First-principles data

GGA-PBEsol predicts that a neutral missing Ge atom in Y₃PtAl₃Ge₂ (yttrium platinum aluminum germanide) (P6̄2m, hexagonal) (supercell size: 27 atoms, reference: pure elements) has a formation energy E_f of 2.32 eV.
r²SCAN+rVV10 gives C₁₅H₁₀N₂O (P1̄, triclinic) an energy above the convex hull of 273 meV/atom, a cohesive energy (E_coh) of 5.38 eV atom⁻¹ and a ρ_calc of 1.40 g/cm^3.
HSE06 hybrid DFT gives a missing Te atom in Ag₂SiTe₄Zn (I4̄, tetragonal) (remark: further charges may be stable) a (2+/0) level relative to the valence band maximum of 0.13 eV, a (2+/0) level's depth below the conduction band minimum of 1.43 eV, a (0/2-) level relative to the valence band maximum of 1.16 eV and a (0/2-) level's depth below the conduction band minimum of 0.40 eV.
r²SCAN+rVV10 predicts that tetragonal TaO₂(100) with a monoclinic Pt₃Si(111̄) overlayer has a work of separation W_sep of 2.10 J m⁻², a minimum interfacial distance of 1.70 angstrom and a work function of the film minus that of the substrate of 0.928 eV.
r²SCAN+rVV10 gives TlCaYCl₆ (thallium calcium yttrium chloride) (P3̄1c, trigonal) a valence-band separation E_v1 − E_v2 of 0.35 eV.
r²SCAN+U+rVV10 predicts that KBiVBr₆ (potassium bismuth vanadium bromide) (P3̄1c, trigonal) has an effective DOS N_v (T = 300 K) of 2.8e+20 cm⁻³, an E(VB) − E(VB−1) in the spin channel of the valence-band maximum of 0.00 eV and an absolute VBM↑–VBM↓ separation of 1.41 eV.
r2SCAN meta-GGA gives intermetallic Mn₃NbZn₈ (P3m1, trigonal) (under 5 GPa pressure) a volume change of -4.462 %.
r2SCAN meta-GGA predicts that BaMn₂C₂ (barium manganese carbide) (I4/mmm, tetragonal) has a maximum integrated spin magnetization within an atomic sphere of 2.49 μ_B.
HSE06+SOC predicts that BaFGeIn (P4/nmm, tetragonal) has a thermopower S (undoped, T = 600 K) of 5 μV/K and a thermopower S (undoped, T = 900 K) of 14 μV/K.
r2SCAN meta-GGA gives Y3PtN (Cmcm) a mean Bader basin volume V_Bader of Y of 16.7 Å3, a mean Bader basin volume V_Bader of Pt of 36.4 Å3 and a mean Bader basin volume V_Bader of N of 16.9 Å3.
r²SCAN with HSE06 band edges gives In on the Al site in InAlP₂ (indium aluminum phosphide) (P4̄m2, tetragonal) (under the most favorable growth conditions for the defect) a formation energy with the Fermi level at midgap of -0.02 eV.
r²SCAN+U gives CaMn3(P2O7)2 (P21/c) (remark: without LO-TO splitting) an ω_max(Γ) of 1214 cm-1.
HSE06 hybrid DFT predicts that Ge₃N₄Y₂ (P4̄2₁m, tetragonal) has a mean atomic volume of 15.2 Å³ per atom.
r²SCAN+rVV10 shifted to the HSE06 gap predicts that Ba₄BiBrTe₂ (I4/mmm, tetragonal) has a static refractive index n(0) of 2.56, a high-frequency dielectric constant of 6.55, an index of refraction n for 589 nm light of 2.74, a long-wavelength birefringence of 0.079, a 589 nm birefringence of 0.128 and a direct absorption edge (α = 1 μm⁻¹) of 1.08 eV.
HSE06 hybrid DFT predicts that Li₂PaIrO₆ (lithium protactinium iridium oxide) (R3̄, rhombohedral) has a magnitude of the largest Ir magnetic moment within atomic spheres of 0.89 μ_B and a magnitude of the largest O magnetic moment within atomic spheres of 0.18 μ_B.
r2SCAN meta-GGA predicts that YZrSn (P4/nmm) has a lightness (L*) of 77, a color coordinate a* of -4, a b* of 3 and a chroma in the CIE L*a*b* colour space of 5.
r2SCAN meta-GGA predicts that Sr4Au9In13 (P-6m2) has a bulk modulus K of 68 GPa.
r2SCAN meta-GGA predicts that BaSrMgTaO6 (F-43m) has a formation enthalpy of -3.01 eV atom⁻¹.
r2SCAN meta-GGA predicts that Zr₄AuSnC₂ (zirconium gold tin carbide) (P6̄m2, hexagonal) has a mean atomic volume of 17.6 Å³ per atom.
r²SCAN+U gives AlCrO₄ (aluminum chromium oxide) (Cmmm, orthorhombic) an interband imaginary permittivity ε″ at 0.5 eV of 6.6, an interband imaginary permittivity ε″ at 0.75 eV of 13, an interband imaginary permittivity ε″ at 1 eV of 11, an interband imaginary permittivity ε″ at 1.25 eV of 13, an interband imaginary permittivity ε″ at 1.5 eV of 12 and an interband imaginary permittivity ε″ at 2 eV of 5.0.
r2SCAN meta-GGA gives HfTaC₂ (hafnium tantalum carbide) (R3̄m, rhombohedral) a ħω_p of 6.43 eV, a Fermi-surface rms average of v_F of 8.30 ×10⁵ m/s, a product of electrical resistivity ρ and carrier mean free path λ of 10.2 ×10⁻¹⁶ Ω m², a smallest intraband plasma frequency of 6.31 eV, a Drude plasma energy (maximum over directions) of 6.66 eV and a ρ_0λ along the best axis of 9.50 ×10⁻¹⁶ Ω m².
r2SCAN meta-GGA predicts that Mg7Bi (Fm-3m) has a first-neighbor distance r(Mg–Bi) of 3.21 angstrom and a shortest Mg–Mg distance of 3.21 angstrom.
B3PW91 gives Rb₂TlInI₄ (rubidium thallium indium iodide) (P2/m, monoclinic) a calculated maximum gap around the Fermi energy of 3.829 eV and a calculated energy of the lowest unoccupied state relative to the highest occupied state of 3.829 eV.
HSE06 hybrid DFT predicts that a missing Si atom in wurtz-stannite Cu₂MgSe₄Si (remark: further charges may be stable) has a (2+/+) level relative to the valence band maximum of 0.36 eV, a (2+/+) level's depth below the conduction band minimum of 1.81 eV, a (+/-) level relative to the valence band maximum of 0.67 eV, a (+/-) level's depth below the conduction band minimum of 1.51 eV, a (-/2-) level relative to the valence band maximum of 1.18 eV and a (-/2-) level's depth below the conduction band minimum of 1.00 eV.
r2SCAN meta-GGA gives SrFeTa2N4 (Cmcm) a modulus of the Fe atomic spin moment with SO coupling of 1.92 μ_B.
r²SCAN+U predicts that V₆O₁₁ (vanadium oxide) (Cmcm, orthorhombic) has a density of states at the Fermi level of 0.029 per eV per atom.
r²SCAN+U predicts that ScIrMo₂O₈ (scandium iridium molybdenum oxide) (C2/m, monoclinic) has a largest atomic magnetic moment of 0.62 μ_B, a magnetisation μ_0M of 0.00 T and an E(lowest non-FM order) − E(FM) of -6 meV per magnetic atom.
r2SCAN meta-GGA predicts that Mg₄Nb₂O₉ (magnesium niobium oxide) (P3̄c1, trigonal) has a calculated E_gap of 4.16 eV.
PBE0 gives Mg replacing Zn paired with In replacing Zn in wurtzite OZn a binding energy of the complex (energy cost of separating the pair) for (In_Zn-Mg_Zn)⁺ formed from In_Zn⁺ + Mg_Zn⁰ of 0.00 eV.
r2SCAN meta-GGA predicts that intermetallic Mn₆MoW₂ (Fmmm, orthorhombic) (remark: doubtful) has a net magnetization of 1.62 Bohr magnetons per atom.
r2SCAN meta-GGA gives the (101) surface plane of YNiGe (yttrium nickel germanide) (Pnma, orthorhombic) (top layer Y₂NiGe, then NiGe) an average surface stress (f_xx + f_yy)/2 (positive in tension) of 1.2 N/m.
r2SCAN meta-GGA gives intermetallic PdAuIn (I4mm, tetragonal) a mean atomic volume of 17.7 Å³ per atom.